Computed values

- Sc5SbTe4 (I4/m): r²SCAN+rVV10 Sb-site Vzz 3.84 ×10²¹ V/m², ηQ(Sb) 0.00, Sb quadrupolar coupling magnitude 50.4 MHz, maximum antimony nuclear quadrupole resonance (NQR) frequency 15.1 MHz, Te-site Vzz 0.97 ×10²¹ V/m², ηQ(Te) 0.38
- C2H8CoMoN2O4 (P2_1/c): r²SCAN+rVV10 Co-site Vzz 11.6 ×10²¹ V/m², ηQ(Co) 0.65, Co quadrupolar coupling magnitude 118 MHz, maximum cobalt nuclear quadrupole resonance (NQR) frequency 24.1 MHz, Mo-site Vzz -4.80 ×10²¹ V/m², ηQ(Mo) 0.72